DFT results

When C24H15BiF6O8S8 (P-1) is calculated with SevenNet-l3i5+D3(BJ) (machine-learned potential), the cell volume per atom is 12 A^3/atom.